Calculated properties

Formula & Symmetry & Method & Result \\
\hline
SrPd4Bi2 & P4_2/mnm & r2SCAN & cell volume 300.3 Å³; number of formula units Z 2; volume per atom 21.45 Å³ \\
Y4Mg3Zn & P4/mmm & r2SCAN & volume of the unit cell 211.1 Å³; number of atoms in the cell 8 \\
ZnAl2SnO5 & I4mm & r²SCAN+rVV10 & volume of the conventional unit cell 234.0 Å³; number of atoms in the cell 18 \\
In3AlAs4 & P-4m2 & r²SCAN+D4+SOC & conventional cell volume (8 atoms) 213.3 Å³; volume per atom 26.66 Å³ \\
Na3CaYSe4 & P-43m & PBEsol & conventional cell volume 272.3 Å³; number of formula units Z 1; volume per atom 30.25 Å³ \\
NaLa & P-3m1 & BEEF-vdW & cell volume V (6 atoms) 224.1 Å³; volume per atom 37.35 Å³ \\
W3Ti & P4/mmm & TM & cell volume V (Z = 1) 63.02 Å³; volume per atom 15.75 Å³ \\
TaW2MoP4 & Pmm2 & vdW-DF2 & cell volume V (Z = 1) 128.2 Å³ \\
RbWMo2S3 & Pm & r²SCAN+rVV10 & unit cell volume 306.5 Å³; number of formula units Z 2; volume per atom 21.89 Å³ \\
Zn2Nb2Te5 & P6_3/mmc & r²SCAN+rVV10 & unit cell volume (18 atoms) 493.2 Å³; volume per atom 27.40 Å³ \\
MgCuAs & Pnma & r2SCAN & cell volume V 194.5 Å³; number of formula units Z 4 \\
Ga3Al2P3As2 & Imm2 & PBEsol & conventional cell volume (20 atoms) 424.3 Å³ \\
Ba3Mg2Cu2As4 & P-3m1 & vdW-DF-C09 & unit-cell volume (11 atoms) 279.8 Å³ \\
Cs2Er2US6 & C2/m & r²SCAN+rVV10 & unit cell volume (Z = 2) 674.1 Å³ \\
Fe2PtGe & I-4m2 & r2SCAN & unit-cell volume 108.2 Å³; number of formula units Z 2 \\
Ga7As2P2Sb3 & P1 & r²SCAN+SOC & conventional cell volume 340.8 Å³; number of formula units Z 1 \\